{"formula": "PtS4F", "sg": "P-1", "xc": "r2SCAN+rVV10", "hole density-of-states effective mass [m0]": 1.4, "effective DOS Nv (T = 300 K) [per cm³]": 4.1e+19, "energy spacing of the two uppermost valence bands [eV]": 0.18}